DFT results

## AlTiW₂O₈ [No. 2]
r²SCAN+U results
main component V<sub>zz</sub> of the EFG tensor at Al: 1.08 ×10²¹ V/m²
η of the EFG at Al: 0.76
unsigned quadrupole coupling constant (QCC) of Al: 3.84 MHz
highest Al NQR frequency: 1.06 MHz
main component V<sub>zz</sub> of the EFG tensor at Ti: 2.21 ×10²¹ V/m²
η of the EFG at Ti: 0.77

## Ni<sub>4</sub>ScP<sub>3</sub> [P4/mmm]
r²SCAN results
main component V<sub>zz</sub> of the EFG tensor at Sc: -0.72 ×10²¹ V/m²
η of the EFG at Sc: 0.00
unsigned quadrupole coupling constant (QCC) of Sc: 3.84 MHz
highest Sc NQR frequency: 0.824 MHz
main component V<sub>zz</sub> of the EFG tensor at Ni: -1.74 ×10²¹ V/m²
η of the EFG at Ni: 0.67

## RbAmN<sub>3</sub>H<sub>6</sub> [C2/c]
r²SCAN results
main component V<sub>zz</sub> of the EFG tensor at Rb: 5.23 ×10²¹ V/m²
η of the EFG at Rb: 0.40
unsigned quadrupole coupling constant (QCC) of Rb: 16.9 MHz
highest Rb NQR frequency: 8.66 MHz

## Hg<sub>2</sub>SIBr [C2/m]
r²SCAN+rVV10 results
main component V<sub>zz</sub> of the EFG tensor at S: -11.0 ×10²¹ V/m²
η of the EFG at S: 0.39
unsigned quadrupole coupling constant (QCC) of S: 18.5 MHz
highest S NQR frequency: 9.46 MHz
main component V<sub>zz</sub> of the EFG tensor at I: 47.8 ×10²¹ V/m²
η of the EFG at I: 0.51

## CaB<sub>12</sub> (calcium dodecaboride) [Fm-3m]
r²SCAN results
main component V<sub>zz</sub> of the EFG tensor at Ca: 0.00 ×10²¹ V/m²
main component V<sub>zz</sub> of the EFG tensor at B: 1.34 ×10²¹ V/m²
η of the EFG at B: 0.83
unsigned quadrupole coupling constant (QCC) of B: 1.31 MHz
highest B NQR frequency: 0.727 MHz

## SnPdLaGe [Cmcm]
r²SCAN results
main component V<sub>zz</sub> of the EFG tensor at La: 3.58 ×10²¹ V/m²
η of the EFG at La: 0.66
unsigned quadrupole coupling constant (QCC) of La: 17.8 MHz
highest La NQR frequency: 3.64 MHz
main component V<sub>zz</sub> of the EFG tensor at Sn: 8.02 ×10²¹ V/m²
η of the EFG at Sn: 0.20

## ZnCoGeO4 [Cmcm]
r²SCAN+U results
main component V<sub>zz</sub> of the EFG tensor at Zn: 7.11 ×10²¹ V/m²
η of the EFG at Zn: 0.90
unsigned quadrupole coupling constant (QCC) of Zn: 21.0 MHz
highest Zn NQR frequency: 5.63 MHz
main component V<sub>zz</sub> of the EFG tensor at Co: 9.27 ×10²¹ V/m²
η of the EFG at Co: 0.44

## Al<sub>4</sub>Ag<sub>3</sub>MgCa<sub>2</sub> [P-4m2]
r²SCAN results
main component V<sub>zz</sub> of the EFG tensor at Ca: 1.68 ×10²¹ V/m²
η of the EFG at Ca: 0.24
unsigned quadrupole coupling constant (QCC) of Ca: 1.65 MHz
highest Ca NQR frequency: 0.352 MHz
main component V<sub>zz</sub> of the EFG tensor at Mg: -0.69 ×10²¹ V/m²
η of the EFG at Mg: 0.00